Calculated properties

With r²SCAN, we obtain for SmZn2Al2 (I4/mmm) (remark: metallic, and in good metals electrons carry most of the heat) a Pugh ratio (K/G) of 1.54, a longitudinal elastic wave velocity (vl) of 5.23 km s⁻¹, a S-wave velocity VS of 3.09 km s⁻¹, a Debye velocity of 3.42 km s⁻¹, a θ_Debye of 384 K and a minimum lattice thermal conductivity of 0.90 W m-1 K-1.
With r²SCAN, we obtain for SrGa2Si2O8 (C2/c) a Pugh ratio (K/G) of 3.00, a longitudinal elastic wave velocity (vl) of 5.70 km s⁻¹, a S-wave velocity VS of 2.74 km s⁻¹, a Debye velocity of 3.08 km s⁻¹, a θ_Debye of 380 K and a minimum lattice thermal conductivity of 1.1 W m-1 K-1.
With r²SCAN, we obtain for HfTiV2Ge2 (I4mm) (remark: metallic, and in good metals electrons carry most of the heat) a Pugh ratio (K/G) of 1.83, a longitudinal elastic wave velocity (vl) of 5.44 km s⁻¹, a S-wave velocity VS of 3.06 km s⁻¹, a Debye velocity of 3.40 km s⁻¹, a θ_Debye of 403 K and a minimum lattice thermal conductivity of 1.0 W m-1 K-1.
Calculations on Sc5AgIn6 (Immm) with r²SCAN (remark: metallic, and in good metals electrons carry most of the heat) yield a Pugh ratio (K/G) of 1.89, a longitudinal elastic wave velocity (vl) of 4.34 km s⁻¹, a S-wave velocity VS of 2.42 km s⁻¹, a Debye velocity of 2.69 km s⁻¹, a θ_Debye of 286 K and a minimum lattice thermal conductivity of 0.65 W m-1 K-1.